{"compound": "Lu2SnO", "space_group": "P4/nmm", "method": "DFT-r2SCAN", "density of states N(E) averaged over approximately E_F ± 0.2 eV [states/eV per atom]": 0.123}
{"compound": "AlCuMg2", "space_group": "No. 194", "method": "DFT-HSE06", "density of states N(E) averaged over approximately E_F ± 0.2 eV [states/eV per atom]": 0.230}
{"compound": "Ba2Fe3O5", "space_group": "No. 65", "method": "DFT-PBEsol", "density of states N(E) averaged over approximately E_F ± 0.2 eV [states/eV per atom]": 0.695, "spin polarisation in the vicinity of the Fermi level [%]": -64.22, "largest on-site spin moment [μ_B]": 2.622}
{"compound": "HfN4Zr3(110)", "space_group": "No. 123", "system": "11.4-Å-thick slab", "method": "DFT-PBEsol", "remark": "doubtful", "density of states N(E) averaged over approximately E_F ± 0.2 eV [states/eV per atom]": 0.307}